- Ba3Zn2Sb4 in C2/m: r2SCAN+rVV10 electrons per atom (filled shells, Ba 5p) 6.0, band centre from the Fermi level (filled shells, Ba 5p) -13.77 eV, electrons per atom (filled shells, Zn 3d) 10, band centre from the Fermi level (filled shells, Zn 3d) -7.34 eV, electrons per atom (filled shells, Sb 5s) 1.8, band centre from the Fermi level (filled shells, Sb 5s) -9.03 eV
- tetragonal Ba2MgIn3Al4 in P-4m2, #115: r2SCAN meta-GGA electrons per atom (filled shells, Ba 5p) 6.0, band centre from the Fermi level (filled shells, Ba 5p) -13.84 eV, electrons per atom (filled shells, In 5s) 1.1, band centre from the Fermi level (filled shells, In 5s) -6.14 eV, electrons per atom (filled shells, In 5p) 2.5, band centre from the Fermi level (filled shells, In 5p) -2.80 eV
- ε′-Mg54Ag17: r2SCAN meta-GGA electrons per atom (filled shells, Ag 4d) 9.9, band centre from the Fermi level (filled shells, Ag 4d) -5.50 eV
- tetragonal TaPd12In3 in P4/mmm, #123: r2SCAN meta-GGA electrons per atom (filled shells, Ta 5d) 3.6, band centre from the Fermi level (filled shells, Ta 5d) -3.44 eV, electrons per atom (filled shells, Pd 4d) 9.3, band centre from the Fermi level (filled shells, Pd 4d) -2.74 eV, electrons per atom (filled shells, In 5s) 1.1, band centre from the Fermi level (filled shells, In 5s) -5.84 eV
- tetragonal Sr2FeO3Cl in P4/nmm, #129: r2SCAN+U electrons per atom (filled shells, Fe 3d) 5.7, band centre from the valence band top (filled shells, Fe 3d) -5.25 eV, electrons per atom (filled shells, O 2p) 5.3, band centre from the valence band top (filled shells, O 2p) -2.11 eV, electrons per atom (filled shells, Cl 3p) 5.7, band centre from the valence band top (filled shells, Cl 3p) -3.01 eV
- monoclinic KFeMo2O8 in C2/c, #15: r2SCAN+U electrons per atom (filled shells, K 3p) 6.0, band centre from the valence band top (filled shells, K 3p) -10.74 eV, electrons per atom (filled shells, Fe 3d) 5.5, band centre from the valence band top (filled shells, Fe 3d) -5.40 eV, electrons per atom (filled shells, Mo 4d) 3.4, band centre from the valence band top (filled shells, Mo 4d) -3.46 eV
- MnCo4Ga3 in R-3m: r2SCAN meta-GGA electrons per atom (filled shells, Mn 3d) 5.7, band centre from the Fermi level (filled shells, Mn 3d) -2.40 eV, electrons per atom (filled shells, Co 3d) 8.0, band centre from the Fermi level (filled shells, Co 3d) -1.86 eV, electrons per atom (filled shells, Ga 4s) 1.1, band centre from the Fermi level (filled shells, Ga 4s) -7.59 eV
- tetragonal La6InBi in P4/mmm, #123: r2SCAN meta-GGA electrons per atom (filled shells, La 5d) 2.3, band centre from the Fermi level (filled shells, La 5d) -1.17 eV, electrons per atom (filled shells, La 4f) 0.1, band centre from the Fermi level (filled shells, La 4f) -0.84 eV, electrons per atom (filled shells, In 5s) 1.2, band centre from the Fermi level (filled shells, In 5s) -5.24 eV
- TaPdTe5 in Cmcm: r2SCAN+rVV10 electrons per atom (filled shells, Te 5p) 4.1, band centre from the Fermi level (filled shells, Te 5p) -3.13 eV
- tetragonal Sc2Mg2Zn in I4/mmm, #139: r2SCAN meta-GGA electrons per atom (filled shells, Sc 3d) 2.1, band centre from the Fermi level (filled shells, Sc 3d) -1.32 eV, electrons per atom (filled shells, Zn 3d) 9.9, band centre from the Fermi level (filled shells, Zn 3d) -7.37 eV
- Ag2In8Sn in P-1: r2SCAN meta-GGA electrons per atom (filled shells, Sn 5s) 1.5, band centre from the Fermi level (filled shells, Sn 5s) -6.78 eV, electrons per atom (filled shells, Sn 5p) 2.4, band centre from the Fermi level (filled shells, Sn 5p) -3.00 eV
- monoclinic Sr2Ir2Ge in C2/c, #15: r2SCAN meta-GGA electrons per atom (filled shells, Ir 5d) 8.4, band centre from the Fermi level (filled shells, Ir 5d) -2.43 eV, electrons per atom (filled shells, Ge 4s) 1.6, band centre from the Fermi level (filled shells, Ge 4s) -8.98 eV, electrons per atom (filled shells, Ge 4p) 3.1, band centre from the Fermi level (filled shells, Ge 4p) -3.36 eV
- tetragonal Fe2Rh4ZnGa in P4/mmm, #123: r2SCAN meta-GGA electrons per atom (filled shells, Fe 3d) 6.4, band centre from the Fermi level (filled shells, Fe 3d) -3.94 eV, electrons per atom (filled shells, Rh 4d) 8.5, band centre from the Fermi level (filled shells, Rh 4d) -2.86 eV, electrons per atom (filled shells, Zn 3d) 10, band centre from the Fermi level (filled shells, Zn 3d) -7.15 eV
- SrCoAsO6 in P312: r2SCAN+U electrons per atom (filled shells, O 2p) 4.9, band centre from the valence band top (filled shells, O 2p) -2.43 eV
- tetragonal Rb3TiOF5 in I4mm, #107: r2SCAN meta-GGA electrons per atom (filled shells, Rb 4p) 6.0, band centre from the valence band top (filled shells, Rb 4p) -8.29 eV, electrons per atom (filled shells, Ti 3d) 1.9, band centre from the valence band top (filled shells, Ti 3d) -2.38 eV, electrons per atom (filled shells, O 2p) 4.9, band centre from the valence band top (filled shells, O 2p) -0.22 eV
- tetragonal Th2Tl in I4/mcm, #140: r2SCAN meta-GGA electrons per atom (filled shells, Th 6d) 2.9, band centre from the Fermi level (filled shells, Th 6d) -1.19 eV, electrons per atom (filled shells, Th 5f) 0.3, band centre from the Fermi level (filled shells, Th 5f) -0.81 eV, electrons per atom (filled shells, Tl 6s) 1.2, band centre from the Fermi level (filled shells, Tl 6s) -6.79 eV